r²SCAN+U predicts that orthorhombic copper nitrate (Cmc2₁, #36) has a cell volume (72 atoms) of 968.4 Å³ and a volume per atom of 13.45 Å³.

r²SCAN predicts that triclinic GaPdCl₆ (P1̄, #2) has a unit-cell volume (Z = 1) of 172.3 Å³.

BLYP predicts that WNi (Pmma) has a unit cell volume of 55.61 Å³, a number of atoms in the cell of 4 and a volume per atom of 13.90 Å³.

r²SCAN gives orthorhombic NbTaCN (Imm2, #44) a cell volume (Z = 2) of 89.02 Å³ and a volume per atom of 11.13 Å³.

r²SCAN+U gives rhombohedral cobalt tetrafluoride (R3̄m, #166) a volume of the conventional unit cell (hexagonal axes) of 656.1 Å³ and a number of formula units Z of 9.

r²SCAN+D3 gives BiIBr2 (Pnma) a volume of the unit cell of 610.9 Å³ and a number of formula units Z of 4.

r²SCAN gives HgTiO3 (R-3c) a unit cell volume (hexagonal axes, 30 atoms) of 342.6 Å³.

r²SCAN gives cubic Cd₂RuSc (Fm3̄m, #225) a unit cell volume (16 atoms) of 291.1 Å³ and a volume per atom of 18.19 Å³.

GGA-PBE predicts that L10 FeNi has a unit-cell volume of 22.57 Å³ and a number of formula units Z of 1.

PET-OMAD-S (machine-learned potential) gives ZrSc3Ru4 (Im-3m) a unit cell volume of 256.5 Å³ and a number of formula units Z of 2.

r²SCAN predicts that orthorhombic Nb₂ScB₄ (Immm, #71) has a unit-cell volume (Z = 2) of 150.4 Å³ and a volume per atom of 10.74 Å³.

GGA-PBE predicts that orthorhombic Al₂NiMgYLi (Cmcm, #63) has a unit cell volume of 455.8 Å³, a number of atoms in the cell of 24 and a volume per atom of 18.99 Å³.

HSE gives rhombohedral scandium aluminate (R3c, #161) a unit-cell volume (hexagonal axes) of 292.5 Å³ and a number of atoms in the cell of 30.

EAM (force field) predicts that platinum has a conventional cell volume (4 atoms) of 62.84 Å³.

r²SCAN gives monoclinic Al₃Ir₂La (C2/m, #12) a unit-cell volume (36 atoms) of 664.6 Å³ and a volume per atom of 18.46 Å³.

RPBE+D3 predicts that monoclinic ZnHg₂Te₃ (C2, #5) has a unit cell volume of 364.3 Å³, a number of formula units Z of 2 and a volume per atom of 30.36 Å³.

GGA-PBEsol gives trigonal GaIn₂N₃ (P3̄m1, #164) a unit cell volume of 69.08 Å³, a number of atoms in the cell of 6 and a volume per atom of 11.51 Å³.

MACE-MPA-0 (machine-learned potential) gives monoclinic InAlSc₂Y₂N₆ (P2/m, #10) a cell volume V of 149.2 Å³, a number of formula units Z of 1 and a volume per atom of 12.43 Å³.

HSE06+D3 predicts that cubic C₄H₁₂Br₄FeAs (F4̄3m, #216) has a unit cell volume of 1393 Å³ and a number of atoms in the cell of 88.

GGA-PBE gives monoclinic TiZr₂HfO₈ (Pm, #6) a volume of the conventional unit cell (12 atoms) of 138.2 Å³.

GGA-PBEsol gives monoclinic TaCaO₂ (C2/m, #12) (remark: doubtful: it relaxed to a cell whose proportions differ from the given one's by over 8%) a unit cell volume of 91.97 Å³ and a number of atoms in the cell of 8.

r²SCAN+rVV10 predicts that Fr3ScS3 (C2/m) has a cell volume of 1078 Å³ and a number of formula units Z of 4.

PET-OMAD-S (machine-learned potential) predicts that Cs2PbCl6 (I4/mmm) has a cell volume V (Z = 2) of 567.0 Å³.

GGA-PBE gives trigonal PtIrNaP₂ (P3₁21, #152) a cell volume V (15 atoms) of 280.8 Å³.

DFT-LDA predicts that monoclinic SnGeS₂ (Cm, #8) has a volume of the unit cell of 166.0 Å³ and a number of formula units Z of 2.

r²SCAN predicts that trigonal Ta₅Ti₃C₄ (P3m1, #156) has a unit cell volume of 160.7 Å³ and a number of formula units Z of 1.

MACE-MPA-0 (machine-learned potential) gives cubic AlRhNbLi (F4̄3m, #216) a volume of the conventional unit cell of 231.9 Å³ and a number of atoms in the cell of 16.

MACE-MPA-0 (machine-learned potential) predicts that monoclinic Ga₂InAlAs₄ (Pm, #6) has a unit-cell volume of 200.9 Å³ and a number of formula units Z of 1.

GGA-PBE gives hexagonal vanadium monosulfide (P6₃mc, #186) a conventional cell volume of 216.2 Å³ and a number of formula units Z of 8.

SevenNet-l3i5 (machine-learned potential) predicts that orthorhombic barium peroxide (Immm, #71) has a volume of the unit cell (6 atoms) of 113.8 Å³ and a volume per atom of 18.97 Å³.

r²SCAN predicts that Al2PBi (P3m1) has a unit cell volume (12 atoms) of 311.5 Å³ and a volume per atom of 25.96 Å³.

mBEEF predicts that orthorhombic copper antimony ditelluride (Amm2, #38) has a unit cell volume of 194.2 Å³, a number of formula units Z of 2 and a volume per atom of 24.28 Å³.